BiMg2Ag3O6 (C2/m); LDA (remark: doubtful: the gap is so narrow that the bands may be crossed or inverted); theoretical smallest direct gap: 0.201 eV
In2Os (Fddd); AM05 (remark: doubtful: the gap is so narrow that the bands may be crossed or inverted); theoretical smallest direct gap: 0.681 eV
SiSn (I-4), (001) in-plane biaxial strain of +1.6%, no out-of-plane cell relaxation; evGW@r²SCAN; theoretical smallest direct gap: 1.276 eV
(010) VLiRb2S4 surface (Fddd), film thickness 16.3 Å; LDA; theoretical smallest direct gap: 0.978 eV